Calculated properties

Task: estimate the r²SCAN+U result for Bi₂MgO₆V (P2₁/c).
Answer: O 2p electron count per atom (filled states) 5.1 and occupied O 2p band centre relative to the VBM -3.51 eV

Task: estimate the r²SCAN shifted to the HSE06 gap result for BiErO₉W₂ (Pnma).
Answer: index of refraction for a-polarized light (589 nm) 2.18, index of refraction along b at a wavelength of 589 nm 2.29 and index of refraction along c at a wavelength of 589 nm 2.22

Task: estimate the r²SCAN+U result for As₂FeO₆ (C2/m) (at 300 K).
Answer: 50% thermal conductivity accumulation frequency at 100 nm grain size 124 cm^-1 and 90% thermal conductivity accumulation frequency at 100 nm grain size 383 cm^-1

Task: estimate the r²SCAN+rVV10 shifted to the HSE06 gap result for C9H12O8Zn (P-1).
Answer: zero-frequency electronic refractive index 1.70, clamped-ion dielectric permittivity ε(∞) 2.90, 589 nm refractive index 1.75, Δn(λ → ∞) 0.318, double refraction for 589 nm light 0.359 and Vd 22

Task: estimate the r2SCAN result for AuMg₇ (Fm-3m).
Answer: main component Vzz of the EFG tensor at Au 0.00 ×10²¹ V/m²

Task: estimate the r2SCAN result for Sn₃Sr₅ (I4/mcm).
Answer: shear modulus G 21 GPa and E 50 GPa

Q: What does r2SCAN give for NiPt2 (Cmcm)?
A: The average interband ε₂ between 800 and 2500 nm is 74.

Q: What does r2SCAN give for Pb2MgWO6 (Pnma)?
A: The strongest infrared line wavenumber is 238 cm^-1, the IR intensity of the most intense mode is 1727 km/mol, the total integrated IR intensity is 10540 km/mol and the maximum polar LO phonon wavenumber is 867 cm^-1.

Q: What does r²SCAN+rVV10 with HSE06 band edges give for P63mc CdS(10-10) on R-3 CrGeTe3(0001)?
A: The VBM of the film relative to the substrate is -0.84 eV.

Q: What does r²SCAN+rVV10 give for a Ba₂In₂O₅(100)/GaSb(100) stack?
A: The shortest interatomic distance across the interface is 1.81 Å.

Q: What does r²SCAN+U+rVV10 give for Br₆Cs₂MnV (Fm-3m)?
A: The NN V–Br separation is 2.66 Å, the NN Mn–Br separation is 2.68 Å and the NN Cs–Br separation is 3.78 Å.

Q: What does HISS give for a sheet of GeP (two layers, parallel, P over a deeper P)?
A: The theoretical minimum direct energy gap is 2.894 eV.